First-principles data

crystal & symmetry & case & theory & thermoelectric power for 10¹⁹ electrons/cm³ at 300 K in the DOS scattering model [μV K⁻¹] & Seebeck coefficient α at n$_h$ = 10¹⁹ cm⁻³ and T = 300 K with relaxation time τ ∝ 1/DOS [μV K⁻¹] \\
\hline
1T-tin(IV) selenide & No. 164 & temperature: 300, bands: hse06, doping: 19 & Boltzmann transport with scattering in proportion to the density of states (r2SCAN's bands fitted to HSE06's, with spin-orbit coupling) & -250 & 388 \\